Calculated properties

| compound | symmetry | case | functional | remark | result | lab value |
|---|---|---|---|---|---|---|
| C₁₆H₁₄N₄OS | P1̄ | - | r2SCAN+rVV10 | - | energy separation between the two highest valence bands 0.03 eV | - |
| Na₂SnTeO₆ | P2₁/c | - | r2SCAN + spin-orbit coupling | - | spin-orbit-induced spin splitting in the valence band 0.00 meV; valence-band spin-splitting coefficient α 0.00 eV Å; SOC-induced conduction-band spin splitting 0.00 meV; spin-splitting parameter α of the conduction band 0.00 eV Å | - |
| Heusler Pd₂ZrIn (111) surface | - | terminated by In over Pd | r2SCAN meta-GGA | - | WF 4.08 eV | - |
| Na₂InAlGe₄ | Cc | temperature: 900, bands: hse06, carriers: electrons, doping: 19 | perturbation theory (r2SCAN) | - | optical dielectric constant (AMSET input) 18.6 | - |
| Sr₃Cu₉Ga₂ | Immm | - | r2SCAN meta-GGA | - | plasma frequency ωp 4.21 eV; root-mean-square Fermi velocity 5.64 ×10⁵ m/s; ρλ 16.8 ×10⁻¹⁶ Ω m²; ħω_p,min 2.38 eV; maximum Drude plasma frequency 4.88 eV; ρλ product along the best axis 13.0 ×10⁻¹⁶ Ω m² | - |
| Sn2MoO6 | P42/mnm | - | r2SCAN+U | - | average electron effective mass 24.00 m0 | - |
| CsRbMnI₆ | F4̄3m | - | r2SCAN+rVV10 | - | volume per atom 39.4 Å^3/atom | - |
| PtAsP | P2₁3 | - | r2SCAN meta-GGA | - | Pugh's ratio B/G 1.48; P-wave velocity VP 5.72 km/s; transverse sound velocity 3.41 km/s; vm 3.77 km/s; Debye temperature (ΘD) 438 K; κL,min 1.1 W/(m K) | - |
| langasite-type La₃Ga₅ZrO₁₄ | - | negative charge carriers (e⁻) | r2SCAN + spin-orbit coupling | - | Seebeck coefficient at 900 K and a carrier concentration of 1e+18 cm⁻³ -541 μV K⁻¹; Seebeck coefficient at 900 K and a carrier concentration of 1e+19 cm⁻³ -344 μV K⁻¹; Seebeck coefficient at 900 K and a carrier concentration of 1e+20 cm⁻³ -161 μV K⁻¹ | - |
| Y₃₂RhBi₁₅Sb₁₆ (100) surface | Pm3̄m | - | r2SCAN meta-GGA | on the Y8RhBi6Sb side of (100), next to Rh and Y, at a higher saddle than the lowest, with the bond at 1.22 Å | r2SCAN transition-state energy for N₂ dissociation 0.02 eV | - |
| SiGe | P3m1 | - | GFN1-xTB (tight binding) | - | min. optical phonon freq. at Γ (imag. as negative) 51.14 cm-1 | - |
| NbFe6Ge6 | P6/mmm | - | r2SCAN meta-GGA | - | Nb 4d PDOS at EF (states/eV/Nb atom) 1.09; Fe 3d PDOS at EF (states/eV/Fe atom) 0.65; Ge 4s PDOS at EF (states/eV/Ge atom) 0.028; Ge 4p PDOS at EF (states/eV/Ge atom) 0.16 | - |
| BaAgAuGeSe₄ | C2 | - | r2SCAN+rVV10 and r2SCAN | signs depend on the cell's orientation | e34 coefficient -0.06 C m⁻²; e36 coefficient -0.08 C m⁻² | - |
| Rb₂Tl₃InCl₆ | C2/m | - | r2SCAN+rVV10 | - | DOS-weighted average of E − E_VBM over occupied In 5s states -2.22 eV; number of electrons in occupied 5p states per In atom 0.8; number of electrons in occupied 3p states per Cl atom 5.6; DOS-weighted average of E − E_VBM over occupied Cl 3p states -2.47 eV | - |
| Mg2AuInTe4 | I-42m | - | r2SCAN+rVV10 | - | ΔEf -0.62 eV/atom | - |
| TiV₃(PO₄)₆ | R3 | - | HSE06 hybrid DFT | - | max abs(m) in V atomic spheres 0.80 μ_B | - |
| R-3 BaSnF6(10-10) on Fd-3m Si(100) | - | - | r2SCAN+rVV10 | - | ideal work of separation (W_sep) 0.462 J/m2; shortest nearest-neighbour distance across the interface 1.78 angstrom; interface dipole -0.982 eV | - |
| CdBeO₂ | I4̄2d | T/K = 600 | r2SCAN meta-GGA | - | 3rd-order/2nd-order force ratio in percent for thermal displacements with classical statistics 23; 4ph percentage of the scattering rate of heat-carrying modes 11; wave-like tunneling share of κL in percent 15 | - |
| Ru₂VSi | Fm3̄m | - | r2SCAN meta-GGA | - | modulus of rigidity 149 GPa; Young's modulus 379 GPa; Poisson's coefficient ν 0.27; crystal density 9.11 g/cm3; bulk modulus B 274 GPa; universal elastic anisotropy index 0.01 | - |
| C₁₄H₂₀ClN | P2₁ | - | r2SCAN+rVV10 | - | Cl NQCC (absolute value) 5.87 MHz; highest-frequency Cl NQR line 2.97 MHz | - |
| interface between Ta₃Pt and a-Al₂O₃ | - | - | r2SCAN meta-GGA | a learned potential made the glass; this method failed a lab check: effective work function on HfO₂ | effective work function 3.99 eV | - |
| SiC (silicon carbide) | Ama2 | - | rSCAN | doubtful: it includes the strain energy of another functional's geometry | ΔEf 0.78 eV/atom | SiC (β, cubic, F-43m): formation enthalpy -65.3 kJ/mol (298 K) |
| CdZnSeS | P3m1 | - | r2SCAN meta-GGA | - | average energy of the polar longitudinal-optic modes 33 meV | - |
| Na3P3O9·6H2O | P-1 | - | HSE06 hybrid DFT | - | calculated minimum direct band gap 7.14 eV; calculated band gap with SOC 7.11 eV | - |
| RbK₂OCl | P4/mbm | - | DFT-LDA | - | volume per atom 25.1 Å^3/atom | - |
| rock salt thallium chloride | - | - | r2SCAN+rVV10 | - | number of electrons in occupied 6s states per Tl atom 1.9; DOS-weighted average of E − E_VBM over occupied Tl 6s states -3.63 eV; number of electrons in occupied 6p states per Tl atom 0.7; number of electrons in occupied 3p states per Cl atom 5.4; DOS-weighted average of E − E_VBM over occupied Cl 3p states -2.31 eV | - |
| Sc4MgPtCu2 | R-3m | - | r2SCAN meta-GGA | - | ε2^inter(3 eV) 8.1; ε2^inter(5 eV) 7.6 | - |
| zinc blende boron antimonide | - | - | HSE06 with spin-orbit coupling where it matters, averaged at 300 K, over all directions | - | average effective mass of holes with the HSE06 hybrid functional 0.32 m0 | - |
| NiSnF₆ | R3̄ | - | PBEsol+U | - | min. optical phonon freq. at Γ (imag. as negative) 152.4 cm-1 | - |
| AgPH₂S₄ | P1 | - | r2SCAN meta-GGA | - | average electron effective mass 1.80 m0 | - |
| Pd(111)/Pt₂Si(101) interface | - | - | r2SCAN+rVV10 | - | separation work 3.07 J/m2; work of adhesion (capped at twice the metal surface energy) 3.07 J/m2; contact angle 51 deg; equilibrium interfacial distance d0 1.64 angstrom | - |
| LuNiO2 | C2/m | - | r2SCAN+U | - | modulus of rigidity 26 GPa; Young's modulus 74 GPa | - |